{"formula": "Sc3Pt2", "sg": "P4/mbm, No. 127", "xc": "r2SCAN+rVV10", "volume of the unit cell [Å³]": 194.4, "number of atoms in the cell": 10, "volume per atom [Å³]": 19.44}
{"formula": "Ca4Pd3Cu", "sg": "Pmm2, No. 25", "xc": "PET-OMAD-S (machine-learned potential)", "unit cell volume (Z = 1) [Å³]": 181.1, "volume per atom [Å³]": 22.64}
{"formula": "PtAuAg2", "sg": "Pmm2, No. 25", "xc": "MACE-MPA-0 (machine-learned potential)", "unit cell volume (4 atoms) [Å³]": 68.89}
{"formula": "AuCrSiO4", "sg": "Pnma, No. 62", "xc": "PBE+U", "unit cell volume (28 atoms) [Å³]": 332.6}
{"formula": "ordered ZnSe0.5Te0.5", "sg": "R3m, No. 160", "xc": "DFT (r2SCAN)", "conventional cell volume (hexagonal axes) [Å³]": 307.4, "number of atoms in the cell": 12}
{"formula": "ZrNi2Si3", "sg": "I4/mmm, No. 139", "xc": "DFT (r2SCAN)", "cell volume V [Å³]": 334.6, "number of formula units Z": 4}
{"formula": "ZnInGa", "sg": "P4/nmm, No. 129", "xc": "DFT (r2SCAN)", "cell volume V (6 atoms) [Å³]": 117.2, "volume per atom [Å³]": 19.54}
{"formula": "Na2TeO3", "sg": "P-3, No. 147", "xc": "SCAN", "cell volume V [Å³]": 177.5, "number of atoms in the cell": 12}
{"formula": "Pb4C3Ge", "sg": "R3m, No. 160", "xc": "rev-vdW-DF2", "unit cell volume (hexagonal axes) [Å³]": 529.5, "number of formula units Z": 3}
{"formula": "Mg2Pb2Se3Te", "sg": "Cm, No. 8", "xc": "DFT-PBEsol", "unit cell volume [Å³]": 414.1, "number of formula units Z": 2}
{"formula": "LiNbO3-type ZnGeO3", "sg": "R3c, No. 161", "xc": "DFT-PBEsol", "unit cell volume (hexagonal axes, 30 atoms) [Å³]": 294.9, "volume per atom [Å³]": 9.830}
{"formula": "IrRh3", "sg": "Pmmm, No. 47", "xc": "DFT-PBEsol", "cell volume V [Å³]": 54.52, "number of formula units Z": 1}
{"formula": "NaMg4(AsO4)3", "sg": "I-42d, No. 122", "xc": "DFT (r2SCAN)", "unit cell volume (Z = 4) [Å³]": 888.8, "volume per atom [Å³]": 11.11}
{"formula": "Hf2BSb", "sg": "P6_3/mmc, No. 194", "xc": "DFT (r2SCAN)", "cell volume V (Z = 2) [Å³]": 147.4}
{"formula": "Mg2CdSe3", "sg": "Cc, No. 9", "xc": "DFT-PBEsol", "volume of the unit cell (Z = 4) [Å³]": 641.5}
{"formula": "InAlGe2", "sg": "P4/mmm, No. 123", "xc": "DFT-PBEsol", "volume of the unit cell [Å³]": 79.94, "number of formula units Z": 1}